Computed values

GaAl$_{3}$AsSb$_{3}$ (P3m1) | PET-OMAD-S (machine-learned potential) | conventional cell volume: 220.2 Å³ | number of atoms in the cell: 8 | volume per atom: 27.53 Å³
WMoO$_{6}$ (P4mm) | PET-OMAD-S (machine-learned potential) | unit-cell volume: 111.5 Å³ | number of formula units Z: 1 | volume per atom: 13.94 Å³
Si$_{4}$C$_{3}$Ge (Amm2) | PBE | cell volume V: 204.5 Å³ | number of formula units Z: 2 | volume per atom: 12.78 Å³
LaYO3 (P21/m) | r2SCAN | volume of the unit cell (10 atoms): 187.1 Å³
V7WCN5 (Amm2) | r2SCAN | cell volume V (Z = 2): 276.2 Å³
Cd2ZnCl6 (C2/c) | r²SCAN+rVV10 | unit cell volume: 898.9 Å³ | number of atoms in the cell: 36
WReS$_{2}$Se$_{2}$ (P-6m2) | r²SCAN+rVV10 | cell volume V: 113.8 Å³ | number of formula units Z: 1 | volume per atom: 18.97 Å³
Gd3S4 (I-43d) | r2SCAN | unit-cell volume (Z = 4): 593.0 Å³ | volume per atom: 21.18 Å³
Si$_{3}$C$_{2}$ (Imm2) | PBEsol | unit-cell volume (20 atoms): 235.3 Å³
SnGeO$_{4}$ (P-42$_{1}$m) | PBEsol | cell volume: 129.4 Å³ | number of formula units Z: 2 | volume per atom: 10.78 Å³
LiAsSe$_{2}$ (Pca2$_{1}$) | r2SCAN | unit cell volume (Z = 4): 375.2 Å³
spinel Zr$_{3}$N$_{4}$ | r²SCANh | unit cell volume: 758.8 Å³ | number of formula units Z: 8